First-principles data

tetragonal O<sub>5</sub>PV<sub>2</sub>; GGA-PBEsol; ρ<sub>a</sub>(300 K): 310 μΩ·cm; resistivity ρ<sub>c</sub> at T = 300 K: 280 μΩ·cm
CuF<sub>4</sub>Pd (P2<sub>1</sub>/c); r²SCAN; C<sub>44</sub>: 14.2 GPa; C<sub>55</sub>: 9.0 GPa; C<sub>66</sub>: 48.9 GPa; C<sub>15</sub>: -0.6 GPa; C<sub>25</sub>: -4.5 GPa; C<sub>35</sub>: 1.2 GPa
Pd13Tl9 (P-3m1), neutral Pd vacancy (site 3 of 4), 44-atom cell, Tl-rich; SevenNet-0 (machine-learned potential); formation energy E<sub>f</sub>: 0.28 eV
Cl<sub>3</sub>OP (Pnma); r2SCAN+rVV10; convex hull distance ΔE<sub>hull</sub>: 0.0 meV per atom; cohesive energy of the solid: 3.34 eV/atom; D<sub>calc</sub>: 2.16 g/cm³
Zr2Au3Al2 (C2/m); r²SCAN; absolute value of eQV_zz/h at the aluminum nucleus: 3.82 MHz; max. NQR freq. (Al): 1.05 MHz
Al<sub>2</sub>Au<sub>6</sub>BaSn<sub>2</sub> (P-1); r²SCAN; mean atoms-in-molecules (AIM) basin volume for Ba: 27.8 Å³; mean atoms-in-molecules (AIM) basin volume for Au: 27.9 Å³; mean atoms-in-molecules (AIM) basin volume for Al: 7.5 Å³; mean atoms-in-molecules (AIM) basin volume for Sn: 24.8 Å³
B<sub>4</sub>H<sub>10</sub> (tetraboron decahydride) (P2<sub>1</sub>/c); HSE; calculated minimum direct band gap: 7.40 eV; calculated electronic band gap E<sub>g</sub> with SOC included: 7.26 eV
Hg<sub>3</sub>S<sub>4</sub>Sn(100) slab (I-42m), film 6.0 angstroms in thickness; optB88-vdW; conduction band minimum below the vacuum level: 3.95 eV